{"formula": "spinel CoFe2O4", "sg": "Fd-3m", "xc": "r²SCAN+U", "cell volume V (Z = 8) [Å³]": 604.2}
{"formula": "Ta₃VC₄", "sg": "#139", "xc": "r2SCAN meta-GGA", "cell volume V (Z = 2) [Å³]": 172.0}
{"formula": "TlMgSbBr6", "sg": "P312", "xc": "DFT (PBEsol)", "unit cell volume [Å³]": 305.2, "number of formula units Z": 1, "volume per atom [Å³]": 33.92}
{"formula": "CaZrZnGa", "sg": "F-43m", "xc": "DFT (PBEsol)", "volume of the unit cell [Å³]": 320.3, "number of atoms in the cell": 16}
{"formula": "YPt₂Te₆", "sg": "#164", "xc": "rev-vdW-DF2", "unit cell volume (9 atoms) [Å³]": 246.4}
{"formula": "BaMg₃Au₂", "sg": "#191", "xc": "r2SCAN meta-GGA", "cell volume [Å³]": 439.2, "number of formula units Z": 3}
{"formula": "Li2Ba2ZrSe5", "sg": "C2/m", "xc": "BEEF-vdW", "volume of the unit cell (Z = 2) [Å³]": 541.9}
{"formula": "Sn4BiAs2", "sg": "C2/m", "xc": "MACE-MPA-0 (machine-learned potential)", "unit cell volume [Å³]": 385.9, "number of formula units Z": 2}
{"formula": "TiSnPtSe₆", "sg": "#156", "xc": "rev-vdW-DF2", "unit-cell volume [Å³]": 213.0, "number of formula units Z": 1, "volume per atom [Å³]": 23.66}
{"formula": "BaRa2PbF8", "sg": "P4/mmm", "xc": "DFT (PBEsol)", "cell volume (12 atoms) [Å³]": 235.2, "volume per atom [Å³]": 19.60}
{"formula": "Rh₂PtInB", "sg": "#123", "xc": "r2SCAN meta-GGA", "unit cell volume [Å³]": 71.15, "number of formula units Z": 1, "volume per atom [Å³]": 14.23}
{"formula": "LuAuGe", "sg": "P63mc", "xc": "DFT (PBEsol)", "unit cell volume [Å³]": 116.7, "number of atoms in the cell": 6, "volume per atom [Å³]": 19.46}
{"formula": "Sr₃Sn₂O₇", "sg": "#139", "xc": "DFT (PBE)", "conventional cell volume (Z = 2) [Å³]": 352.5}
{"formula": "TiNbB₂", "sg": "#6", "xc": "r²SCAN+SOC", "conventional cell volume (Z = 1) [Å³]": 43.98, "volume per atom [Å³]": 10.99}
{"formula": "Li5PO", "sg": "F-43m", "xc": "DFT (PBEsol)", "conventional cell volume (Z = 4) [Å³]": 401.4}
{"formula": "Ca₃ZnO", "sg": "#221", "xc": "r2SCAN meta-GGA", "unit-cell volume (5 atoms) [Å³]": 110.8, "volume per atom [Å³]": 22.16}